Computed values

r²SCAN run on Zn3IrCa2Ge4 (space group P-4m2) finished: optical dielectric constant (real part, 633 nm) = -2.9, imaginary permittivity ε″ at 633 nm = 11
HSE run on anatase titanium(IV) oxide, substitutional Mo on the Ti site (remark: further charges may be stable) finished: emission linewidth at 300 K for hole capture by the +1 charge state = 0.69 eV
r²SCAN run on SnPtGe (space group F-43m) finished: bare intraband plasma frequency ħω_p = 5.92 eV, lowest plasmon frequency = 16.32 eV, solar-weighted absorptance of an optically thick sample = 39 %, visible light transmittance of a 10 nm film = 21 %, average interband contribution to Im(ε) in the 800–2500 nm range = 27
r²SCAN run on AmS2O9 (space group P-1) finished: V/N = 13.9 Å³/atom
r2SCAN+rVV10 shifted to the HSE06 gap run on C10H17N3O5 (space group P-1) finished: n(589 nm) at 47° from the b axis = 1.56, RI at 589 nm (vibration direction 28° from a) = 1.72, principal index of refraction at λ = 589 nm with vibration direction 12° from c = 1.76
r²SCAN run on Ga2InZnBa (space group Imm2) finished: electronic DOS in a window of about ±0.2 eV centered on the Fermi energy = 0.347 states/eV per atom, free-carrier plasma energy averaged over all directions = 5.157 eV, direction-averaged ρλ = 15.97 10⁻¹⁶ Ω m²
r²SCAN run on MoSb2S (space group C2/m) finished: density of states at the Fermi energy including spin-orbit interaction = 0.16 per eV per atom
r2SCAN+U run on Cu5O10As2 (space group P-1) finished: IIR of the most intense line = 1390 km/mol per formula unit, total IR intensity per unit volume = 47.97 km/mol per Å³, strength of the most intense infrared absorption line normalised to the summed strength of all lines = 15 %, highest Γ-point phonon frequency without LO–TO splitting = 836 cm⁻¹
the study of doping limits (r2SCAN+rVV10, against HSE06's band edges) run on defect chalcopyrite zinc aluminum telluride finished: n-type Fermi-level pinning position below the conduction band edge = 0.59 eV, Fermi-level limit for hole doping, measured upward from the top of the valence band = 0.50 eV
r²SCAN run on vanadium hemicarbide (space group Pnma), (101) face, terminated by V over V and V finished: E_surf = 3.19 J m-2
r²SCAN run on Sn4Pt4La3 (space group Immm) finished: wavelength of the reflectance dip = 450 nm, reflectivity at the dip = 36 %
PET-OMat-S (machine-learned potential) run on PtRh4 (space group R-3m) (remark: without LO-TO splitting) finished: highest phonon wavenumber at q = 0 (without LO–TO splitting) = 228 cm⁻¹
r2SCAN with HSE06 band edges run on delafossite ScAgO2, substitutional Sr on the Ag site (remark: further charges may be stable) finished: unpaired electron number in the q = +1 state = 0.00, unpaired electron number in the q = 0 state = 1
r2SCAN with HSE06 band edges run on HgCu2SiTe2S2 (space group C2), S antisite on the Te site, defect formation energy minimized over growth conditions finished: E_form (EF at midgap) = 0.30 eV
r²SCAN run on LaGeSi (space group Immm) finished: perceptual lightness L* = 77, CIELAB red-green coordinate a* = 2, color parameter b* = 0.00, C* value in CIELAB color space = 2
HSE run on CdBaAsH (space group P4/nmm) finished: electron effective mass m* = 0.24 m_0
r²SCAN run on MnV (space group Pm-3m) (remark: may be wrong, to judge by measurements) finished: T_Curie = 2790 K, magnetic transition temperature (MFA) = 3780 K, asymptotic Curie temperature = -7620 K, spin-wave bandwidth = 922 meV
r²SCAN run on Co3ScB2 (space group P6/mmm) finished: net magnetization = 0.00 Bohr magnetons per atom
HSE run on CuCaBaGe (space group R3m) finished: electronic DOS in a window of about ±0.2 eV centered on the Fermi energy = 0.622 states/eV per atom, mean Fermi velocity ⟨vF⟩ = 3.468 10⁵ m/s
r2SCAN with spin–orbit coupling run on AgSnSeF (space group P4/nmm) (remark: The undoped crystal's own electrons and holes change the coefficient by 10 μV/K or more up to 10¹⁸ per cm³ at 900 K, and the second set's often at heavier doping and lower temperature too. Those values hang on the gap, and on giving electrons and holes the same relaxation time. r2SCAN usually makes a gap too narrow. HSE06 gives these bands a gap of 1.60 eV) finished: a-axis electrical conductivity per relaxation time σ/τ of the undoped material at 600 K = 0.00028 ×10¹⁸ per Ω m s, a-axis electrical conductivity per relaxation time σ/τ of the undoped material at 900 K = 0.026 ×10¹⁸ per Ω m s, intrinsic electrical conductivity in the c direction divided by the relaxation time at 600 K = 5e-05 ×10¹⁸ per Ω m s, intrinsic electrical conductivity in the c direction divided by the relaxation time at 900 K = 0.0047 ×10¹⁸ per Ω m s
r2SCAN+rVV10 run on BaFe2Se3 (space group Pm) finished: formation enthalpy = -1.09 eV/atom
r2SCAN with spin–orbit coupling run on Sn4TeSe2S (space group P2/m), electrons (remark: The undoped crystal's own electrons and holes change the coefficient by 10 μV/K or more up to 10²⁰ per cm³ at 300 K, up to 10²⁰ at 600 K and up to 10²⁰ at 900 K, and the second set's often at heavier doping and lower temperature too. Those values, of which some even have their sign reversed, hang on the overlap, and on giving electrons and holes the same relaxation time. r2SCAN can close a real gap. HSE06 gives these bands no gap) finished: S at carrier concentration 1e+18 cm⁻³ and T = 600 K = -33 μV/K, S at carrier concentration 1e+19 cm⁻³ and T = 600 K = -41 μV/K, S at carrier concentration 1e+20 cm⁻³ and T = 600 K = -68 μV/K, S at carrier concentration 1e+21 cm⁻³ and T = 600 K = -59 μV/K
HSE run on calcium metastannate (space group R-3), substitutional Cr on the Sn site finished: transition level ε(2+/+) measured from the VBM = 0.59 eV, transition level ε(2+/+) measured down from the CBM = 4.21 eV, transition level ε(+/0) measured from the VBM = 1.40 eV, transition level ε(+/0) measured down from the CBM = 3.39 eV, transition level ε(0/-) measured from the VBM = 2.55 eV, transition level ε(0/-) measured down from the CBM = 2.25 eV
r2SCAN+rVV10 run on glassy Ge–As–Se (32 at.% Ge, 28 at.% As and 40 at.% Se) (remark: a learned potential made the glass; its conductivities tend to be high) finished: κ_min (Cahill-Pohl, 300 K) = 0.34 W/m-K, high-T Cahill-Watson-Pohl minimum thermal conductivity = 0.35 W/m-K, longitudinal wave velocity = 2.70 km/s, S-wave velocity = 1.50 km/s